## Cs2SiP2 [Ibam, no. 72]
r2SCAN+rVV10 results
constant-volume specific heat capacity at 298 K: 0.317 kJ/(kg K)

## hexagonal La2O2S [P-3m1]
r2SCAN results
constant-volume specific heat capacity at 298 K: 0.322 kJ/(kg K)

## MgCu2SiTe3S [Cm, no. 8]
r2SCAN+rVV10 results
constant-volume specific heat capacity at 298 K: 0.311 kJ/(kg K)

## CuKO2 [Cmcm, no. 63]
r2SCAN results
constant-volume specific heat capacity at 298 K: 0.586 kJ/(kg K)

## MoCuTeO6 [P21212, no. 18]
r2SCAN+rVV10 results
constant-volume specific heat capacity at 298 K: 0.446 kJ/(kg K)

## PbFCl-type PrOCl [P4/nmm, no. 129]
r2SCAN results
constant-volume specific heat capacity at 298 K: 0.341 kJ/(kg K)

## AlAgSe2 [P-4m2, no. 115]
r2SCAN+rVV10 results
constant-volume specific heat capacity at 298 K: 0.316 kJ/(kg K)

## HIO3 [P212121]
r2SCAN+rVV10 results
constant-volume specific heat capacity at 298 K: 0.470 kJ/(kg K)